Computed values

Crystal  Symmetry  Functional  Result
zinc metatitanate  Pm-3m, #221  r2SCAN meta-GGA  unit cell volume (Z = 1) 55.25 Å³
CsInNbCl6  C2/c, #15  r2SCAN+rVV10  volume of the conventional unit cell (Z = 4) 1144 Å³
Cr2BC  Cmcm, #63  r2SCAN meta-GGA  cell volume V (Z = 4) 137.6 Å³
rock-salt magnesium selenide  -  WC  unit cell volume (Z = 4) 166.0 Å³
SbGaN2  P-4m2, #115  PET-OMat-S (machine-learned potential)  volume of the unit cell 60.15 Å³; number of formula units Z 1
CoGa2  Fm-3m, #225  r2SCAN meta-GGA  unit cell volume (Z = 4) 175.7 Å³
CuReN2  P-6m2, #187  r2SCAN meta-GGA  unit cell volume 42.72 Å³; number of formula units Z 1
CuNiPdO4  P4122, #91  r2SCAN meta-GGA  cell volume (28 atoms) 293.2 Å³; volume per atom 10.47 Å³
iridium  -  r2SCAN meta-GGA  unit-cell volume 57.01 Å³; number of atoms in the cell 4; volume per atom 14.25 Å³
Mn3FeIr6  I4/mmm, #139  r2SCAN meta-GGA  volume of the conventional unit cell (Z = 4) 547.6 Å³
Ca2Tb3Si3  Cmcm, #63  r2SCAN meta-GGA  unit cell volume 829.4 Å³; number of atoms in the cell 32
elemental iron  Fm-3m, #225  EAM (force field)  volume of the unit cell (4 atoms) 48.96 Å³
Hf4C3S  Cmmm  rMS-RPBEl  conventional cell volume (Z = 2) 217.7 Å³
Mg2Cd3S4Te  I-4m2, #119  r2SCAN meta-GGA  cell volume V (20 atoms) 519.5 Å³
CrMoRu6  P-6m2, #187  MACE-MPA-0 (machine-learned potential)  conventional cell volume (Z = 1) 112.1 Å³
Cd14GeTe16  Pmm2  r2SCAN+rVV10  cell volume 1066 Å³; number of formula units Z 1
Ti3WN2  Imma  r2SCAN meta-GGA  cell volume 292.8 Å³; number of atoms in the cell 24
Ti8C3N5  R-3m  r2SCAN meta-GGA  conventional cell volume (hexagonal axes, Z = 3) 466.1 Å³
ruthenium ditelluride  Pa-3, #205  r2SCAN meta-GGA  volume of the unit cell (12 atoms) 267.3 Å³; volume per atom 22.28 Å³
CsAlBiH  P3m1, #156  r2SCAN+D3(BJ)  cell volume (Z = 1) 119.1 Å³
Hf8NiPd  P4/mmm  r2SCAN meta-GGA  volume of the conventional unit cell (10 atoms) 200.5 Å³
calcium fluorotitanate  R-3, #148  r2SCAN meta-GGA  unit cell volume (hexagonal axes, 24 atoms) 390.7 Å³; volume per atom 16.28 Å³
ordered Al0.5In1.5O3  Cm, #8  DFT (PBEsol)  conventional cell volume 243.1 Å³; number of atoms in the cell 20; volume per atom 12.16 Å³
Ta3Al2  P4/mbm, #127  r2SCAN meta-GGA  volume of the unit cell 167.5 Å³; number of atoms in the cell 10
lacunar spinel V4GeSe8  F-43m  DFT (PBEsol)  unit cell volume 1011 Å³; number of atoms in the cell 52
Na3Ba3PBi2  P-62m  DFT (PBEsol)  volume of the unit cell 299.9 Å³; number of atoms in the cell 9
Mn35Sb2O40  P-1, #2  r2SCAN+U  volume of the unit cell (77 atoms) 879.3 Å³
NaNbS2  P-6m2  vdW-DF-C09  unit-cell volume (Z = 1) 70.70 Å³
LaCuZnGe2  I-4m2  AM05  volume of the unit cell (Z = 2) 183.3 Å³
PbZrF6  Cmme  r2SCAN meta-GGA  unit cell volume (Z = 4) 451.5 Å³
zirconium(III) chloride  C2/m, #12  r2SCAN+rVV10  volume of the conventional unit cell (16 atoms) 406.1 Å³
Tl2LiAgIBrCl2  Pmm2  B3PW91  volume of the unit cell 250.4 Å³; number of formula units Z 1